Computed values

crystal  symmetry  method  result
Ba3CaRu2Se9  P-3m1  MACE-MPA-0 (machine-learned potential)  cell volume 414.3 Å³; number of formula units Z 1; volume per atom 27.62 Å³
Cd₄STe₂Se  #25  Stillinger-Weber (force field)  unit cell volume (8 atoms) 239.4 Å³; volume per atom 29.92 Å³
WPtAl  #129  GGA-PBEsol  volume of the unit cell (6 atoms) 90.50 Å³
YGa₄N₅  #31  r²SCAN  cell volume 244.2 Å³; number of formula units Z 2; volume per atom 12.21 Å³
TiFe₂Co₅  #139  EAM (force field)  conventional cell volume 189.7 Å³; number of atoms in the cell 16
Fr2InGaCl6  Fm-3m  r2SCAN+rVV10  unit cell volume (40 atoms) 1232 Å³
Be₃Hg₂ZnSe₆  #156  MS0  unit cell volume 260.5 Å³; number of atoms in the cell 12
NiAu4Li  P4/mmm  SevenNet-l3i5 (machine-learned potential)  cell volume V (6 atoms) 97.69 Å³
CaSc₂Si₂O₈  #165  PET-OMat-S (machine-learned potential)  cell volume V (26 atoms) 387.4 Å³
Li4MgAs2  R3m  r²SCAN  unit-cell volume (hexagonal axes) 347.3 Å³; number of formula units Z 3
TlScO₂  #59  optB86b-vdW  cell volume 131.5 Å³; number of formula units Z 2; volume per atom 16.44 Å³
C₅H₅ClIP  #11  rVV10  cell volume (26 atoms) 410.1 Å³
Co₂MnSn  #225  LAK  unit cell volume (16 atoms) 227.5 Å³
CoIrBe₂  #225  r²SCAN  conventional cell volume (Z = 4) 160.3 Å³
Pd₂PtNiGe₂  #187  PET-OMat-S (machine-learned potential)  volume of the unit cell (6 atoms) 88.52 Å³; volume per atom 14.75 Å³
zinc-blende ZnS  -  GGA-PBE  volume of the unit cell (Z = 4) 161.0 Å³
La5Y11O24  P1  r²SCAN  unit cell volume 639.2 Å³; number of formula units Z 1
hexagonal molybdenum phosphide  -  r²SCAN  unit-cell volume 28.84 Å³; number of atoms in the cell 2
OsBeSi  #107  r²SCAN  unit cell volume 67.74 Å³; number of formula units Z 2
NiGaF₇  #51  r2SCAN+rVV10  unit cell volume 212.2 Å³; number of atoms in the cell 18
Mn₄Al₅Bi  #129  r²SCAN  unit cell volume 329.4 Å³; number of atoms in the cell 20
Li₂BeSiO₄ (lithium beryllium silicate)  #7  MACE-MPA-0 (machine-learned potential)  unit cell volume (Z = 2) 147.3 Å³
InAl₄Sb₅  #8  PET-OMat-S+D3(BJ) (machine-learned potential)  unit cell volume 603.7 Å³; number of formula units Z 2; volume per atom 30.18 Å³
SrSiO3  Pm-3m  MACE-MPA-0+D3(BJ) (machine-learned potential)  cell volume (Z = 1) 49.28 Å³